* Tl3ZnBr5 (I4/mcm): r²SCAN shifted to the HSE06 gap + SOC ordinary index n$_o$ at 589 nm (E ⊥ c) 2.35, refractive index n$_c$ at 589 nm 2.29
* CuMo$_3$ (Immm): r2SCAN e-ph coupling constant 0.679, mean free path of electrons at room temperature 3.831 nm